| crystal | space group | system | functional | remark | result |
|---|---|---|---|---|---|
| cubic ordered Mg$_{0.25}$Cd$_{0.75}$Te | P$\bar{4}$3m, no. 215 | - | r²SCAN and r²SCAN+rVV10 | - | highest polar longitudinal frequency 263 cm-1 |
| ZnNiGeO4 | P4122 | (001) surface | r²SCAN+U | may be polar | surface energy 1.70 J/m² |
| rhombohedral ordered AlSb$_{0.5}$As$_{0.5}$ | R3m, no. 160 | H interstitial | the study of a defect (r²SCAN+rVV10, against HSE06's band edges) | - | defect's formation energy in mid-gap, under the growth that favours it 1.53 eV |
| SmPdSb | P63/mmc | - | r²SCAN | 4f levels left out | calculated band gap 0.00 eV |
| monoclinic Ag$_2$Ga$_8$Al | C2/m, no. 12 | - | r²SCAN | - | states at the Fermi level 0.30 per eV per atom |
| orthorhombic BaVO$_3$Cl | Pnma, no. 62 | - | r²SCAN | - | electrons per atom (filled shells, Ba 5p) 6.0; band centre from the valence band top (filled shells, Ba 5p) -10.05 eV; electrons per atom (filled shells, V 3d) 2.9; band centre from the valence band top (filled shells, V 3d) -3.44 eV; electrons per atom (filled shells, O 2p) 4.8; band centre from the valence band top (filled shells, O 2p) -2.36 eV |
| monoclinic Na$_2$Li$_2$TcO$_4$ | C2/m, no. 12 | - | HSE | - | calculated band gap 3.05 eV |
| monoclinic ZrTaMoSi$_6$ | P2, no. 3 | - | GGA-PBEsol | - | resistivity at 300 K 31.6 μΩ cm |
| trigonal TlInSnBr$_6$ | P312, no. 149 | - | r²SCAN+rVV10 | - | electron mass (in the ab plane) 0.83 m_e; electron mass (along c) 0.70 m_e |
| orthorhombic Y(CN$_2$)F | Cmcm, no. 63 | at 300 K | r²SCAN | - | cubic forces at classical thermal displacements percent of harmonic 15; four phonon percent of heat carrying phonons scattering 7; tunnelling percent of conductivity 5 |
| monoclinic TlGe$_3$Br$_7$ | C2/m, no. 12 | - | r²SCAN+rVV10 | - | calculated least direct gap 1.98 eV; calculated band gap with spin-orbit coupling 1.83 eV |
| Cd3Mn2Te5 | I-4m2 | - | r²SCAN+rVV10 shifted to the HSE06 gap | - | refractive index at 589 nm (across c) 2.96; refractive index at 589 nm (along c) 2.97 |
| triclinic RuCo$_3$NiAg$_3$ | P1, no. 1 | P1 order with 43% unlike pairs | DFT-LDA | doubtful: it includes the strain energy of another functional's geometry | energy relative to the P1 order with 40% unlike pairs -1.679 meV/atom |
| Ca(HF)(AsF6)2 | P21/c | - | r²SCAN shifted to the HSE06 gap | - | onset of direct absorption at 1 per μm 8.48 eV; calculated onset above band gap 0.43 eV; onset of direct absorption at 10 per μm 8.96 eV; direct absorption at 589 nm 0.00 per μm; efficiency of an ideal solar cell 0.5 μm thick by direct absorption 0.0 % |
| aluminate sodalite Ca$_4$Al$_6$O$_{12}$S | - | - | r²SCAN | - | mean Bader charge (Ca) 1.61 e; mean Bader charge (Al) 2.56 e; mean Bader charge (O) -1.69 e; mean Bader charge (S) -1.54 e |
| trigonal Mg$_4$Pd$_2$Ag$_3$ | P$\bar{3}$m1, no. 164 | - | r²SCAN | - | plasma frequency 7.53 eV; rms Fermi velocity 10.6 ×10⁵ m/s; resistivity times mean free path 9.46 ×10⁻¹⁶ Ω m²; lowest plasma frequency 7.39 eV; highest plasma frequency 7.59 eV; resistivity times mean free path along best axis 9.33 ×10⁻¹⁶ Ω m² |
| rhombohedral Sc$_5$SbTe$_4$ | R$\bar{3}$m, no. 166 | - | r²SCAN, for the best-conducting or the mean polarisation | above a zero of ε1 at 1.52 eV that is too damped to count | energy of the lowest plasmon for the best-conducting or the mean polarisation 16.59 eV |
| triclinic La$_5$Mg$_2$Mn$_3$O$_{15}$ | P$\bar{1}$, no. 2 | - | HSE | - | sizes of the largest moments within atomic spheres (Mn) 3.86 μB |
| monoclinic GdMoO$_4$Cl | C2/m, no. 12 | - | r²SCAN | - | field gradient Vzz (Gd) 6.67 ×10²¹ V/m²; field gradient's asymmetry (Gd) 0.45; quadrupole coupling size (Gd) 205 MHz; highest NQR line (Gd) 106 MHz; field gradient Vzz (Mo) 7.45 ×10²¹ V/m²; field gradient's asymmetry (Mo) 0.14 |
| filled skutterudite SrFe$_4$P$_{12}$ | - | - | r²SCAN | - | interband ε2 (3 eV) 17; interband ε2 (5 eV) 18 |
| hexagonal YHSe | P$\bar{6}$m2, no. 187 | - | r²SCAN | - | energy above hull 0.0 meV/atom; cohesive energy 4.66 eV/atom; density 5.61 g/cm³ |
| KUBS4 | P21/m | - | HSE | - | calculated band gap 2.04 eV |
| GaAsSb (Sb fraction 0.6875)–InGaAs (In fraction 0.75) heterointerface, (110) orientation, at the in-plane lattice constant of AlAs$_{0.375}$Sb$_{0.625}$ | - | - | HSE06+SOC | - | electron barrier from the first layer into the second -0.638 eV; hole barrier from the first layer into the second 0.485 eV; calculated first layer's gap 0.573 eV; calculated second layer's gap 0.421 eV |
| LaNi4Sn2 | I4/mcm | - | r²SCAN | - | interband ε2 (0.5 eV) 57; interband ε2 (0.75 eV) 36; interband ε2 (1 eV) 26; interband ε2 (1.25 eV) 25; interband ε2 (1.5 eV) 22; interband ε2 (2 eV) 14 |